Calculated properties

Within r2SCAN+U, Zn2Ni3O8 (C2/m) (at 300 K) is found to have a κ_L,a of 13 W m⁻¹ K⁻¹, a lattice thermal conductivity along the b axis of 18 W m⁻¹ K⁻¹ and a lattice thermal conductivity along the c axis of 22 W m⁻¹ K⁻¹. cubic iron monogermanide (at 600 K) was studied in r²SCAN, where its lattice thermal conductivity (k_L) equals 2.7 W m⁻¹ K⁻¹, its lattice thermal conductivity κ_l in the absence of isotopic disorder equals 2.7 W m⁻¹ K⁻¹, its lattice thermal conductivity at a grain size of 100 nm equals 2.2 W m⁻¹ K⁻¹, its phonon thermal diffusivity D_ph equals 0.87 mm²/s, its volumetric heat capacity at constant volume equals 3.09 MJ/(m³ K) and its heat-capacity-weighted anharmonic linewidth (% of frequency) equals 2.8. Within r²SCAN, SrNb2O4 (Pbcm) (at 600 K) is found to have a lattice thermal conductivity (k_L) of 9.9 W m⁻¹ K⁻¹, a lattice thermal conductivity κ_l in the absence of isotopic disorder of 10 W m⁻¹ K⁻¹, a lattice thermal conductivity at a grain size of 100 nm of 8.0 W m⁻¹ K⁻¹, a phonon thermal diffusivity D_ph of 3.5 mm²/s, a volumetric heat capacity at constant volume of 2.87 MJ/(m³ K) and a heat-capacity-weighted anharmonic linewidth (% of frequency) of 1.1. Within r²SCAN, SmMoO4F (P21/c) (at 300 K) is found to have a lattice thermal conductivity (k_L) of 2.1 W m⁻¹ K⁻¹, a lattice thermal conductivity κ_l in the absence of isotopic disorder of 2.1 W m⁻¹ K⁻¹, a lattice thermal conductivity at a grain size of 100 nm of 1.6 W m⁻¹ K⁻¹, a phonon thermal diffusivity D_ph of 0.95 mm²/s, a volumetric heat capacity at constant volume of 2.17 MJ/(m³ K) and a heat-capacity-weighted anharmonic linewidth (% of frequency) of 3.4. Within r²SCAN, Ni7PdSi8 (P-1) (at 600 K) (remark: metallic, and in good metals electrons carry most of the heat; the lattice part leaves out scattering by electrons, so may be too high) is found to have a lattice thermal conductivity (k_L) of 3.3 W m⁻¹ K⁻¹, a lattice thermal conductivity κ_l in the absence of isotopic disorder of 3.3 W m⁻¹ K⁻¹, a lattice thermal conductivity at a grain size of 100 nm of 2.6 W m⁻¹ K⁻¹, a phonon thermal diffusivity D_ph of 1.0 mm²/s, a volumetric heat capacity at constant volume of 3.26 MJ/(m³ K) and a heat-capacity-weighted anharmonic linewidth (% of frequency) of 2.6. Within r²SCAN, BaGa2SiS6 (P1) (at 600 K) is found to have a lattice thermal conductivity (k_L) of 0.61 W m⁻¹ K⁻¹, a lattice thermal conductivity κ_l in the absence of isotopic disorder of 0.61 W m⁻¹ K⁻¹, a lattice thermal conductivity at a grain size of 100 nm of 0.55 W m⁻¹ K⁻¹, a phonon thermal diffusivity D_ph of 0.35 mm²/s, a volumetric heat capacity at constant volume of 1.72 MJ/(m³ K) and a heat-capacity-weighted anharmonic linewidth (% of frequency) of 5.0. Within r2SCAN+rVV10, CsDyS2 (R-3m) (at 600 K) is found to have a κ_L,a of 2.0 W m⁻¹ K⁻¹, a lattice thermal conductivity along the b axis of 2.0 W m⁻¹ K⁻¹ and a lattice thermal conductivity along the c axis of 1.4 W m⁻¹ K⁻¹. Within r2SCAN+rVV10, SrSn4Se8 (R-3m) (at 300 K) (remark: metallic, and in good metals electrons carry most of the heat; the lattice part leaves out scattering by electrons, so may be too high) is found to have a lattice thermal conductivity (k_L) of 1.2 W m⁻¹ K⁻¹, a lattice thermal conductivity κ_l in the absence of isotopic disorder of 1.2 W m⁻¹ K⁻¹, a lattice thermal conductivity at a grain size of 100 nm of 0.98 W m⁻¹ K⁻¹, a phonon thermal diffusivity D_ph of 0.91 mm²/s, a volumetric heat capacity at constant volume of 1.32 MJ/(m³ K) and a heat-capacity-weighted anharmonic linewidth (% of frequency) of 3.4.